Calculated properties

Compound  Symmetry  Functional  Remark  Total magnetic moment [μB per formula unit]
Th2O2Se  P-3m1  r²SCAN  -  0.00
VRhAu  Cmcm  r²SCAN  -  0.00
CuTeCl  Pm  r2SCAN+rVV10  -  0.00
tetragonal perovskite SrRuO3  I4/mcm  rVV10  -  1.85
Bi2NiO5  I4/mmm  r2SCAN+U+rVV10  -  0.00
Hf2Fe  I4/mcm  r²SCAN  -  0.00
BaCrNO5  Cm  r²SCAN  another spin order may be lower  3.00
CaMgMo2N4  P-3m1  r²SCAN  -  0.00